Calculated properties

| formula | theory | remark | inverse interface capacitance with relaxed ions [m²/F] | added equivalent oxide thickness with relaxed ions [Å] |
|---|---|---|---|---|
| cubic ZrO2(111)/1L HfS2 junction | r2SCAN+rVV10 | it rests on a soft mode; an idealized interface; this method failed its lab check | 5.1 | 1.8 |